We ran r²SCAN on TaAl (P6_3/mmc, No. 194) and found that its cell volume is 68.19 Å³ and its number of formula units Z is 2.
When Hf2N2S (P-3m1) is calculated with PET-OMAD-S (machine-learned potential), the unit cell volume (5 atoms) is 69.55 Å³.
When BaMnO2 (Pna2_1, No. 33) is calculated with r2SCAN+U, the volume of the unit cell (16 atoms) is 290.1 Å³.
When TiCu3Al8 (C222, No. 21) is calculated with EAM (force field) (remark: doubtful: it relaxed to a cell whose proportions differ from the given one's by over 8%), the volume of the unit cell is 404.0 Å³, the number of atoms in the cell is 24 and the volume per atom is 16.83 Å³.
We ran r²SCAN on lithium chromite (Fd-3m, No. 227) and found that its conventional cell volume is 553.0 Å³, its number of formula units Z is 16 and its volume per atom is 8.640 Å³.
We ran r2SCAN+U+rVV10 on Ca3Fe2O5Br2 (I4/mmm, No. 139) and found that its volume of the unit cell (Z = 2) is 373.7 Å³.
We ran PET-OMAD-S+D3(BJ) (machine-learned potential) on wurtzite silver monobromide (P6_3mc, No. 186) and found that its volume of the conventional unit cell (4 atoms) is 111.1 Å³.
When Al6P2As3Sb (P3m1, No. 156) is calculated with r²SCAN, the unit cell volume (Z = 1) is 220.3 Å³.
When gamma-trisilicon tetranitride (Fd-3m, No. 227) is calculated with r²SCAN, the unit cell volume (Z = 8) is 462.3 Å³ and the volume per atom is 8.255 Å³.
We ran r²SCAN on V6RhAl (Pm-3, No. 200) and found that its cell volume V (Z = 1) is 107.5 Å³.
When Zr2Ta3Si4 (P2_1/c, No. 14) is calculated with MACE-MPA-0 (machine-learned potential), the unit cell volume is 302.7 Å³ and the number of atoms in the cell is 18.
We ran HSE06 on TaSi2C3 (Imm2, No. 44) and found that its unit cell volume (12 atoms) is 137.6 Å³ and its volume per atom is 11.46 Å³.
When La3NiPt2ZnSn2 (Amm2, No. 38) is calculated with r²SCAN, the cell volume (18 atoms) is 407.7 Å³.
We ran r²SCAN on monoclinic V6C5 (C2/m, No. 12) and found that its cell volume V (Z = 2) is 213.3 Å³.
We ran HSE06 on BaPt3Cu2 (P6/mmm, No. 191) and found that its cell volume V is 109.0 Å³ and its number of formula units Z is 1.
When NaAgF2 (C2/m, No. 12) is calculated with r2SCAN+D4, the unit cell volume (Z = 2) is 117.9 Å³.
When MgAl2Se4 (I-4, No. 82) is calculated with r²SCAN, the unit cell volume is 358.0 Å³ and the number of atoms in the cell is 14.
We ran r2SCAN0 on A15 vanadium-gallium (Pm-3n, No. 223) and found that its volume of the conventional unit cell (Z = 2) is 119.3 Å³.
When B2 LuIr (Pm-3m) is calculated with r2SCAN0, the volume of the conventional unit cell (Z = 1) is 37.02 Å³.
We ran rigid-ion Morse (force field) on scandium sesquioxide (R-3c, No. 167) and found that its unit cell volume (hexagonal axes) is 352.3 Å³ and its number of formula units Z is 6.
When Ti2WPd (Immm, No. 71) is calculated with PBEsol, the volume of the unit cell (8 atoms) is 121.1 Å³.
We ran r2SCAN+U+rVV10 on gadolinium manganite (Pnma, No. 62) and found that its cell volume is 230.8 Å³ and its number of formula units Z is 4.
We ran PBE on TiAu2 (I4/mmm) and found that its cell volume is 103.5 Å³, its number of formula units Z is 2 and its volume per atom is 17.25 Å³.
When CsTa(BO3)2 (R-3m, No. 166) is calculated with r²SCAN, the conventional cell volume (hexagonal axes, Z = 3) is 429.3 Å³ and the volume per atom is 14.31 Å³.
We ran PBE+U on KAgV2O6 (C2/c, No. 15) and found that its unit cell volume (40 atoms) is 645.2 Å³.
When Cs2NaAuBr6 (I4/mmm, No. 139) is calculated with r2SCAN+rVV10, the conventional cell volume is 680.6 Å³ and the number of formula units Z is 2.
When ZnInON (Pca2_1, No. 29) is calculated with r²SCAN, the cell volume V is 218.9 Å³ and the number of formula units Z is 4.
We ran HSE06 on InAl4P2Sb3 (Cm) and found that its unit cell volume (20 atoms) is 525.5 Å³.
We ran SevenNet-0+D3(BJ) (machine-learned potential) on sodium metatantalate (Amm2, No. 38) (remark: doubtful) and found that its conventional cell volume (10 atoms) is 124.6 Å³.
We ran r²SCAN on RbPH2 (P2_1/m, No. 11) and found that its cell volume V (8 atoms) is 183.6 Å³.
When CsSrI3 (Cmcm) is calculated with PBE, the conventional cell volume is 1003 Å³ and the number of formula units Z is 4.
We ran r²SCAN on NaCu3Ti4O12 (Im-3, No. 204) and found that its unit cell volume is 398.0 Å³ and its number of formula units Z is 2.